First-principles data

* Be3Mg2CdSe6 (beryllium magnesium cadmium selenide) [C2]: PET-MAD-S 1.6 (machine-learned potential) volume of the unit cell (Z = 2) 522.9 Å³
* YTiO [P4/nmm]: r²SCAN conventional cell volume 92.32 Å³, number of atoms in the cell 6
* Zn2Cd2SeS2Te [Cm]: HISS volume of the conventional unit cell 403.9 Å³, number of formula units Z 2
* K2(H3PO4)(SeO4) [Pc]: r²SCAN unit cell volume (Z = 2) 399.6 Å³
* MgPtZn [Pm]: GGA-PBEsol unit cell volume (6 atoms) 90.77 Å³, volume per atom 15.13 Å³
* KTl5S3 (potassium thallium sulfide) [C2/m]: r²SCAN+rVV10 cell volume V 1114 Å³, number of formula units Z 4
* In2GeSe [I-42d]: HSE06+D3 conventional cell volume (Z = 4) 455.0 Å³
* FeNb4V3Se20 [Pm]: r²SCAN+rVV10 cell volume 606.8 Å³, number of atoms in the cell 28